Simulation summary

| formula | space group | system | theory | remark | result | expt. |
|---|---|---|---|---|---|---|
| BaZnAsF | P4/nmm | - | DFT (r2SCAN) | - | mean on site force constant (Ba) 93 N/m; mean on site force constant (Zn) 66 N/m; mean on site force constant (As) 103 N/m; mean on site force constant (F) 61 N/m | - |
| TiVO4 | Cmmm | - | r2SCAN+U | - | shear modulus 126 GPa; Young's modulus 324 GPa; Poisson ratio 0.28; density 4.45 g/cm³; hydrostatic bulk modulus 248 GPa; universal anisotropy index 1.3 | - |
| AlMo₄S₈ | I-4m2, #119 | (001) facet, 14.5 Å film | DFT (LDA) | - | work function 5.21 eV | - |
| IrSc₆Ge₂ | P-62m, #189 | - | DFT (r2SCAN) | - | log moment slope with log volume -0.22; hydrostatic bulk modulus 90.9 GPa | - |
| AuPtPd₂ | P4/mmm, #123 | - | DFT (r2SCAN) | - | sizes of spin moments (with spin-orbit coupling, Pd) 0.07 μB; sizes of spin moments (with spin-orbit coupling, Pt) 0.09 μB; net spin moment (with spin-orbit coupling) 0.24 μB per formula unit | - |
| Ba₆Te₃SeS₂ | C2/m, #12 | - | r2SCAN+rVV10 | - | elastic constant (C46) 10.8 GPa | - |
| In₂CoZr₆ | P-62m, #189 | - | OFR2 | - | density of states within about 0.2 eV of the Fermi level 1.293 states/eV per atom | - |
| amorphous Hf62Si38 oxynitride with 41% N | - | - | r2SCAN+rVV10 | a learned potential made the glass | harmonic heat capacity (500 K) 0.384 J/(g K); harmonic heat capacity (600 K) 0.402 J/(g K) | - |
| ordered Mg₀.₈Hg₀.₂Se | I4/mmm, #139 | - | PET-OMat-S (machine-learned potential) | - | bulk modulus 57 GPa | - |
| Rb2SeF6 | P-3m1 | - | DFT (r2SCAN) | - | shear modulus 14.8 GPa; Young's modulus 37.7 GPa; Poisson ratio 0.28; density 4.06 g/cm³; hydrostatic bulk modulus 28.1 GPa; universal anisotropy index 0.24 | - |
| K₄Si₂OHF₁₁ | P2₁2₁2₁, #19 | - | DFT (r2SCAN) | - | net moment 0.00 μB/atom | - |
| CdI2-type HfSe₂ | - | interstitial lithium, in the growth that favours it most | r2SCAN+rVV10 with HSE06 band edges | - | formation energy with Fermi level in mid gap -0.46 eV | - |
| NpBi₂Na₃Se₆ | C2/m, #12 | - | r2SCAN+rVV10 | - | energy of formation -1.15 eV/atom | - |
| Pd₃Fe | I4/mmm, #139 | - | DFT (r2SCAN) | - | bulk over shear modulus 2.74; longitudinal sound speed 5.05 km/s; transverse sound speed 2.50 km/s; mean sound speed 2.81 km/s; Debye temperature 344 K; minimum lattice thermal conductivity 0.95 W/(m K) | - |
| rutile SnO₂ | - | - | DFT (r2SCAN) | - | energy above hull 0.0 meV/atom; cohesive energy 4.85 eV/atom; density 6.90 g/cm³; formation energy with spin-orbit coupling -1.861 eV/atom | cohesive energy = 4.7372 eV per atom (tetragonal, 0 K), density = 7 g/cm³ (tetragonal), formation enthalpy = -577.6 kJ/mol (298 K) |
| YPd2Au5 | Pbam | - | DFT (r2SCAN) | - | volume 17.8 Å³/atom | - |
| Cs2(SH)I | P21/m | - | r2SCAN+rVV10 shifted to the HSE06 gap | - | onset of direct absorption at 1 per μm 4.94 eV; calculated onset above band gap 0.40 eV; onset of direct absorption at 10 per μm 5.55 eV; direct absorption at 589 nm 0.00 per μm; efficiency of an ideal solar cell 0.5 μm thick by direct absorption 0.0 % | - |
| TaAc₂KO₆ | C2/m, #12 | - | hybrid DFT (HSE06) | - | calculated least direct gap 5.25 eV; calculated band gap with spin-orbit coupling 5.21 eV; calculated least direct gap with spin-orbit coupling 5.22 eV | - |
| Sc2IrZn16 | R3m | - | DFT (r2SCAN) | - | electrons per atom (filled shells, Sc 3d) 2.3; band centre from the Fermi level (filled shells, Sc 3d) -1.67 eV; electrons per atom (filled shells, Ir 5d) 8.6; band centre from the Fermi level (filled shells, Ir 5d) -2.61 eV; electrons per atom (filled shells, Zn 3d) 10; band centre from the Fermi level (filled shells, Zn 3d) -7.82 eV | - |
| PdCo | P4/nmm, #129 | (001) facet | DFT (r2SCAN) | - | work function 4.86 eV | - |
| half-Heusler PdMgSb | - | - | DFT (r2SCAN) | - | mean linear thermal expansion (100 K) 9.2 ppm/K; mean linear thermal expansion (200 K) 12.5 ppm/K; mean linear thermal expansion (300 K) 13.4 ppm/K; mean linear thermal expansion (400 K) 13.7 ppm/K; mean linear thermal expansion (500 K) 13.9 ppm/K; mean linear thermal expansion (700 K) 14.1 ppm/K | - |
| ordered Hf₀.₇₅Zr₀.₂₅As | P3m1, #156 | - | DFT (r2SCAN) | - | absorption of a small sphere in water (400 to 700 nm) 18 μm²/μm³; absorption of a small sphere in water (700 to 1350 nm) 5.4 μm²/μm³ | - |
| AlGaMgSe₃Te | P1, #1 | - | DFT-PBEsol | - | lowest optical phonon at the zone centre (negative if imaginary) 67.18 cm⁻¹; mean electronic relative permittivity 6.780; long-wavelength refractive index (mean over directions) 2.604 | - |
| MgNi2Sb | P63/mmc | - | DFT (r2SCAN) | - | net moment 0.00 μB/atom | - |
| Sr2Cu(AsO4)2 | C2/m | - | r2SCAN + SOC | - | orbital moments (spins along [−0.03 1 −0.02], Cu) 0.025 μB; orbital moments (spins along [1 0.13 0.52], Cu) 0.025 μB | - |
| CuMg2InS4 | I-42m | self-trapped hole | DFT (r2SCAN) | - | trapping energy 0.06 eV | - |
| Mn₅MgO₈ | I-4m2, #119 | - | r2SCAN+U and HSE06 | - | elastic constant (C11) 287 GPa; elastic constant (C12) 79.1 GPa; elastic constant (C13) 105 GPa; elastic constant (C33) 170 GPa; elastic constant (C44) 60.7 GPa; elastic constant (C66) 26.4 GPa | - |
| PbTe2 | Pa-3 | (111) surface, ending in half a plane of Pb over Te, from the bulk band edges | r2SCAN+rVV10 | - | surface ionization energy 3.59 eV | - |
| TeSO₄ | C2/c, #15 | - | r2SCAN+rVV10 | has imaginary modes; without LO-TO splitting | top optical phonon 1286 cm-1 | - |
| HoRh(111) on WS₂(0001) | - | - | r2SCAN+rVV10 | - | shortest distance across 2.32 Å; interface dipole -0.41 eV | - |
| MgO(100) on ThS₂(100) | - | - | r2SCAN+rVV10 | - | work of separation 0.296 J/m²; shortest distance across 2.75 Å; interface dipole -0.132 eV | - |
| amorphous silicon titanium germanium oxide (Ti/(Si+Ti+Ge) = 0.32, Ge/(Si+Ti+Ge) = 0.26) | - | - | r2SCAN+rVV10 | a learned potential made the glass | density 3.08 g/cm³ | - |